{"formula": "ZrNbVN", "sg": "P4mm, tetragonal", "xc": "PBEsol+DMFT", "electronic heat capacity coefficient γ [mJ/(mol K²)]": 8.396}
{"formula": "V₃Te", "sg": "Pm3̄n, cubic", "xc": "r²SCAN+rVV10, harmonic, at constant volume", "harmonic heat capacity at 298 K by r2SCAN [J/(mol K)]": 90.0}
{"formula": "GaBF₄", "sg": "Pnma, orthorhombic", "xc": "r2SCAN", "isochoric heat capacity (50 K) [J/(mol K)]": 52.2, "isochoric heat capacity (100 K) [J/(mol K)]": 71.4, "isochoric heat capacity (200 K) [J/(mol K)]": 93.6, "isochoric heat capacity (298 K) [J/(mol K)]": 109.8, "isochoric heat capacity (600 K) [J/(mol K)]": 133.8, "isochoric heat capacity (1000 K) [J/(mol K)]": 143.4}
{"formula": "CaIn2P2", "sg": "R-3m", "xc": "r2SCAN", "lowest optical phonon at the zone centre (negative if imaginary) [cm⁻¹]": 65.69, "mean linear thermal expansion coefficient at 300 K [10⁻⁶/K]": 10.10, "thermal expansion coefficient across the c axis at 300 K [10⁻⁶/K]": 9.636, "thermal expansion coefficient along the c axis at 300 K [10⁻⁶/K]": 11.03, "mean Grüneisen parameter at 300 K": 1.177, "heat capacity at constant pressure at 300 K [J/(mol K)]": 117.00}
{"formula": "VSn₄Se₁₀", "sg": "P3̄m1, trigonal", "xc": "PBEsol+DMFT", "electronic heat capacity coefficient γ [mJ/(mol K²)]": 71.55}
{"formula": "ε-hafnium dihydride (HfH2)", "sg": "I4/mmm, tetragonal", "xc": "r2SCAN", "mean linear thermal expansion coefficient at 300 K [10⁻⁶/K]": 5.616, "mean Grüneisen parameter at 300 K": 1.382, "heat capacity at constant pressure at 300 K [J/(mol K)]": 29.697, "entropy at 298.15 K [J/(mol K)]": 40.56}
{"formula": "Y₂Pd₃PtGe₄", "sg": "P4̄m2, tetragonal", "xc": "r2SCAN", "energy above hull [meV/atom]": 47, "cohesive energy [eV/atom]": 5.00, "states at Fermi level [per eV per atom]": 0.50, "unenhanced Sommerfeld coefficient [mJ/(mol K²)]": 11.8, "density [g/cm³]": 8.90, "formation energy with spin-orbit coupling [eV/atom]": -0.821}
{"formula": "Sc2Ga2Te", "sg": "R-3m", "xc": "r2SCAN", "energy above hull [meV/atom]": 3, "cohesive energy [eV/atom]": 4.14, "states at Fermi level [per eV per atom]": 0.16, "unenhanced Sommerfeld coefficient [mJ/(mol K²)]": 1.90, "density [g/cm³]": 5.55, "formation energy with spin-orbit coupling [eV/atom]": -0.932}
{"formula": "gamma-Cu₃Sn", "sg": "Fm3̄m, cubic", "experimental value": "Cu3Sn (phase not stated): density = 8.9 g/cm³ (298 K); Cu3Sn (ε): formation enthalpy = -33 kJ/mol (298 K)", "xc": "r2SCAN", "energy above hull [meV/atom]": 89, "cohesive energy [eV/atom]": 3.65, "states at Fermi level [per eV per atom]": 0.20, "unenhanced Sommerfeld coefficient [mJ/(mol K²)]": 1.92, "density [g/cm³]": 9.13, "formation energy with spin-orbit coupling [eV/atom]": 0.091}
{"formula": "V₄As₂N", "sg": "Pbam, orthorhombic", "xc": "r2SCAN", "energy above hull [meV/atom]": 92, "cohesive energy [eV/atom]": 4.93, "states at Fermi level [per eV per atom]": 0.63, "unenhanced Sommerfeld coefficient [mJ/(mol K²)]": 10.43, "density [g/cm³]": 6.73}
{"formula": "BaPtAl₉", "sg": "P6₃/mmc, hexagonal", "xc": "r2SCAN", "energy above hull [meV/atom]": 7, "cohesive energy [eV/atom]": 4.03, "states at Fermi level [per eV per atom]": 0.25, "unenhanced Sommerfeld coefficient [mJ/(mol K²)]": 6.6, "density [g/cm³]": 4.53, "formation energy with spin-orbit coupling [eV/atom]": -0.385}
{"formula": "Hf₃NbFe₈", "sg": "R3m, rhombohedral", "xc": "r2SCAN", "energy above hull [meV/atom]": 5, "cohesive energy [eV/atom]": 5.43, "states at Fermi level [per eV per atom]": 0.55, "unenhanced Sommerfeld coefficient [mJ/(mol K²)]": 15.7, "density [g/cm³]": 10.43, "formation energy with spin-orbit coupling [eV/atom]": -0.197}
{"formula": "CuC2O2N2H10Cl2", "sg": "P-1", "xc": "r²SCAN+rVV10", "isochoric heat capacity (50 K) [J/(mol K)]": 51, "isochoric heat capacity (100 K) [J/(mol K)]": 114, "isochoric heat capacity (200 K) [J/(mol K)]": 173, "isochoric heat capacity (298 K) [J/(mol K)]": 209, "isochoric heat capacity (600 K) [J/(mol K)]": 296, "isochoric heat capacity (1000 K) [J/(mol K)]": 365}
{"formula": "HfV₂", "sg": "I4/mmm, tetragonal", "experimental value": "HfV2 (Laves C15, Fd-3m): density = 9.3 g/cm³; HfV2 (Laves phase, Fd-3m): Sommerfeld coefficient = 65.1 mJ/(mol K²)", "xc": "r2SCAN", "energy above hull [meV/atom]": 7, "cohesive energy [eV/atom]": 5.23, "states at Fermi level [per eV per atom]": 0.89, "unenhanced Sommerfeld coefficient [mJ/(mol K²)]": 6.30, "density [g/cm³]": 8.97, "formation energy with spin-orbit coupling [eV/atom]": 0.003}
{"formula": "Ta2VB6", "sg": "P6/mmm", "xc": "r2SCAN", "energy above hull [meV/atom]": 48, "cohesive energy [eV/atom]": 7.13, "states at Fermi level [per eV per atom]": 0.33, "unenhanced Sommerfeld coefficient [mJ/(mol K²)]": 7.02, "density [g/cm³]": 10.15, "formation energy with spin-orbit coupling [eV/atom]": -0.707}
{"formula": "MoNiP₈", "sg": "P3̄1c, trigonal", "xc": "r2SCAN", "vibrational entropy (50 K) [J/(mol K)]": 5, "vibrational entropy (100 K) [J/(mol K)]": 36, "vibrational entropy (200 K) [J/(mol K)]": 124, "vibrational entropy (298 K) [J/(mol K)]": 201, "vibrational entropy (600 K) [J/(mol K)]": 359, "vibrational entropy (1000 K) [J/(mol K)]": 483}
{"formula": "HgGa₄As₄Se", "sg": "R3m, rhombohedral", "xc": "r²SCAN+rVV10", "vibrational entropy (50 K) [J/(mol K)]": 59, "vibrational entropy (100 K) [J/(mol K)]": 139, "vibrational entropy (200 K) [J/(mol K)]": 271, "vibrational entropy (298 K) [J/(mol K)]": 361, "vibrational entropy (600 K) [J/(mol K)]": 530, "vibrational entropy (1000 K) [J/(mol K)]": 656}
{"formula": "In₃Ga₂Bi₄", "sg": "C2/m, monoclinic", "xc": "r²SCAN+rVV10", "energy above hull [meV/atom]": 92, "cohesive energy [eV/atom]": 2.62, "states at Fermi level [per eV per atom]": 0.43, "unenhanced Sommerfeld coefficient [mJ/(mol K²)]": 9.09, "density [g/cm³]": 8.70, "formation energy with spin-orbit coupling [eV/atom]": 0.065}
{"formula": "Ni3IrGe2", "sg": "Pmc21", "xc": "r2SCAN", "energy above hull [meV/atom]": 32, "cohesive energy [eV/atom]": 5.05, "states at Fermi level [per eV per atom]": 0.30, "unenhanced Sommerfeld coefficient [mJ/(mol K²)]": 4.20, "density [g/cm³]": 11.48, "formation energy with spin-orbit coupling [eV/atom]": -0.235}
{"formula": "FeSn₄ (101)", "sg": "P4/mcc, tetragonal", "case": "8.5 Å film", "xc": "PBEsol+DMFT", "electronic heat capacity coefficient γ [mJ/(mol K²)]": 27.365}
{"formula": "ScTi₅", "sg": "P6̄2m, hexagonal", "xc": "r2SCAN", "energy above hull [meV/atom]": 49, "cohesive energy [eV/atom]": 4.53, "states at Fermi level [per eV per atom]": 0.80, "unenhanced Sommerfeld coefficient [mJ/(mol K²)]": 11.34, "density [g/cm³]": 4.30}
{"formula": "NbSe2", "sg": "C2/m", "experimental value": "NbSe2 (P63/mmc): Sommerfeld coefficient = 20.49 mJ/(mol K²)", "xc": "PBEsol+DMFT", "electronic heat capacity coefficient γ [mJ/(mol K²)]": 4.743}
{"formula": "Ti3V2Al3", "sg": "Immm", "xc": "r2SCAN", "energy above hull [meV/atom]": 58, "cohesive energy [eV/atom]": 4.58, "states at Fermi level [per eV per atom]": 0.62, "unenhanced Sommerfeld coefficient [mJ/(mol K²)]": 11.76, "density [g/cm³]": 4.35}
{"formula": "Ag₂V₂TiS₆ (110)", "sg": "C2/m, monoclinic", "case": "9.5 Å film", "xc": "PBEsol+DMFT", "electronic heat capacity coefficient γ [mJ/(mol K²)]": 20.31}